Computed values

| compound | symmetry | functional | r2SCAN band gap with spin-orbit coupling [eV] |
|---|---|---|---|
| Ba3LaInSe6 | R-3c | r2SCAN + SOC | 2.04 |
| CaZn3(CO3)4 | R32 | r2SCAN + SOC | 4.61 |
| CdPH | Ama2 | r2SCAN + SOC | 0.36 |
| CsTlBeF4 | P2_1/m | r2SCAN + SOC | 4.33 |
| RbGeBr2F | P2_1/m | r2SCAN + SOC | 3.88 |
| C18H10N2O2S2 | Cc | r2SCAN + SOC | 1.84 |
| KSnF5 | C2/c | r2SCAN + SOC | 5.77 |
| LiLaSe2 | R-3m | r2SCAN + SOC | 2.05 |
| C16H10Br2F4N6O2 | P-1 | r2SCAN + SOC | 2.77 |
| C24H20N4O4 | P-1 | r2SCAN + SOC | 2.43 |
| C8H7BrO3 | C2/c | r2SCAN + SOC | 2.91 |
| Tl2SeBr2Cl4 | I4/m | r2SCAN + SOC | 2.14 |
| Ca2WO5 | P21/c | r2SCAN + SOC | 3.16 |
| MgScO(BO3) | Pnma | r2SCAN + SOC | 5.10 |
| PbTiWO6 | P-31c | r2SCAN + SOC | 1.90 |
| C28H28Br2Cd2N4O10 | P-1 | r2SCAN + SOC | 3.09 |
| AsTeS2 | P1 | r2SCAN + SOC | 1.03 |
| BaAs2 | P2_1/c | r2SCAN + SOC | 0.62 |
| α-BaCu4S3 | - | r2SCAN + SOC | 0.93 |
| Li5Hf2F13 | C2/m | r2SCAN + SOC | 7.69 |
| BiInS2 | P21/m | r2SCAN + SOC | 0.39 |
| Ba2Ni3O8 | C2/m | r2SCAN + SOC | 0.86 |
| C10H16CuIN4S2 | C2/c | r2SCAN + SOC | 3.11 |
| C13H16F3NO | P-1 | r2SCAN + SOC | 4.13 |